Simulation summary

Sn$_2$InLiCl$_6$ (R3) by r2SCAN+rVV10 => volume 28.3 Å³ per atom